Simulation summary

formula & space group & case & functional & remark & result \\
\hline
hexagonal As1 Nd1 Pd1 & P6$_{3}$/mmc & - & r²SCAN & - & field gradient Vzz (As) -6.89 ×10²¹ V/m²; field gradient's asymmetry (As) 0.00; quadrupole coupling size (As) 51.8 MHz; highest NQR line (As) 25.9 MHz \\
orthorhombic Co6 Fe5 Ti1 & Cmmm & - & r²SCAN & - & net magnetic moment 2.07 μB/atom \\
In7As2Sb5 & R3m & +1.5% uniaxial strain along [11-20] & PET-MAD-S 1.6 (machine-learned potential) & - & lowest optical phonon at the zone centre (negative if imaginary) 21.08 cm⁻¹ \\
(11$\bar{2}$0)-oriented rhombohedral Ga3 In1 N2 Sb2 surface & R3m & slab thickness = 3.8 Å & GGA-PBEsol & - & surface electron affinity 3.79 eV \\
rhombohedral Mg3 Y2 Zn3 & R3m & - & r²SCAN & - & interband ε2 (3 eV) 17; interband ε2 (5 eV) 5.4 \\
In2Sc3GaN6 & Pm & - & WC & - & mean electron effective mass 0.22 m_e \\
ThAg5 & F-43m & - & r²SCAN & - & interband ε2 (0.5 eV) 29; interband ε2 (0.75 eV) 50; interband ε2 (1 eV) 39; interband ε2 (1.25 eV) 36; interband ε2 (1.5 eV) 35; interband ε2 (2 eV) 16 \\
Pd2AuZn6 & P-62m & - & r²SCAN & - & interband ε2 (0.5 eV) 89; interband ε2 (0.75 eV) 65; interband ε2 (1 eV) 30; interband ε2 (1.25 eV) 30; interband ε2 (1.5 eV) 21; interband ε2 (2 eV) 6.9 \\
tetragonal Au1 Na1 O4 Sr2 & P4/mmm & - & MS-PBEl & - & mean electron effective mass 0.66 m_e \\
ordoñezite (zinc antimonate) & - & temperature: 300, mass of: Zn, mass: 121.8 & Boltzmann equation in r2SCAN, with Zn's mass set to 121.8 & - & share of the lattice thermal conductivity that is tunnelling between modes at 300 K by the Boltzmann equation in r2SCAN, with one element's mass changed 1.93 %; share of the heat-carrying phonons' scattering that is by four-phonon collisions at 300 K by the Boltzmann equation in r2SCAN, with one element's mass changed 6.9 %; free path beyond which half of the heat is carried at 300 K by the Boltzmann equation in r2SCAN, with one element's mass changed 69.9 nm; lattice thermal conductivity along a at 300 K by the Boltzmann equation in r2SCAN, with one element's mass changed 14.42 W/(m K); lattice thermal conductivity along b at 300 K by the Boltzmann equation in r2SCAN, with one element's mass changed 14.42 W/(m K); lattice thermal conductivity along c at 300 K by the Boltzmann equation in r2SCAN, with one element's mass changed 15.34 W/(m K) \\
Sc3MoO6 & R-3 & - & r2SCAN+U shifted to the HSE06 gap & - & onset of direct absorption at 1 per μm 3.32 eV; computed onset above band gap 0.20 eV; onset of direct absorption at 10 per μm 4.21 eV; direct absorption at 589 nm 0.00 per μm; efficiency of an ideal solar cell 0.5 μm thick by direct absorption 2.2 % \\
Ga5AlN2As4 & Cm & - & mBEEF & doubtful: it includes the strain energy of another functional's geometry & formation energy -0.30 eV/atom \\
cubic Al2 Np1 & Fd$\bar{3}$m & - & r²SCAN & - & electrons per atom (filled shells, Np 6d) 2.6; band centre from the Fermi level (filled shells, Np 6d) -2.37 eV; electrons per atom (filled shells, Np 5f) 4.1; band centre from the Fermi level (filled shells, Np 5f) -1.10 eV; electrons per atom (filled shells, Al 3p) 2.0; band centre from the Fermi level (filled shells, Al 3p) -3.13 eV \\
tetragonal Al1 Ga2 Sb3 & I$\bar{4}$m2 & - & r²SCAN & - & density 5.058 g/cm³; mean distance to the nearest neighbour 2.662 Å; lattice constant a 4.352 Å; lattice constant c 18.43 Å; mean distance from the Sb site to its 4 nearest neighbours 2.664 Å \\
monoclinic cesium hydrogen sulfate & - & - & r²SCAN & - & static dielectric constant 5.5 \\
rhombohedral In2 Mg2 O5 & R3m & uniaxially strained by -1.5% along [0001] & PBEsol+D3(BJ) & - & volume 12.9 Å³/atom \\
monoclinic Br2 I2 In2 Sn1 & C2/m & - & DD-RSH-CAM & - & computed smallest direct gap 1.833 eV \\
Sm2US5 & Pnma & - & r2SCAN shifted to the HSE06 gap & - & refractive index at long wavelengths 2.70; electronic permittivity 7.30; refractive index at 589 nm 2.94; birefringence at long wavelengths 0.154; birefringence at 589 nm 0.098; onset of direct absorption at 1 per μm 1.68 eV \\
monoclinic F6 In1 K1 Rb2 & P2$_{1}$/c & - & r²SCAN & - & gap slope with pressure 82.5 meV/GPa; computed gap slope with log volume -3.08 eV; computed least direct gap slope with log volume -3.99 eV; hydrostatic bulk modulus 37.3 GPa \\
RaPbF4 & P4/nmm & - & r2SCAN+rVV10 & - & electron density of states mass 1.7 m_e; effective density of conduction states at 300 K 5.6e+19 per cm³; distance to the next conduction band 0.00 eV; hole mass 3.7 m_e; hole density of states mass 9.4 m_e; effective density of valence states at 300 K 7.3e+20 per cm³ \\
rhombohedral La1 Pt5 Sb1 & R$\bar{3}$ & - & r²SCAN & - & volume 18.8 Å³/atom \\
cubic Cu1 Sc1 Ti1 Zn1 & F$\bar{4}$3m & - & r²SCAN & metallic, and in good metals electrons carry most of the heat & bulk over shear modulus 2.54; longitudinal sound speed 5.27 km/s; transverse sound speed 2.68 km/s; mean sound speed 3.00 km/s; Debye temperature 352 K; minimum lattice thermal conductivity 0.92 W/(m K) \\
orthorhombic Bi1 Ca2 O4 & Pbam & - & r²SCAN & - & volume 14.3 Å³/atom \\
monoclinic C3 N1 O2 Zr6 & C2/m & - & r²SCAN & - & permittivity at 633 nm (ε1) -9.7; permittivity at 633 nm (ε2) 8.2 \\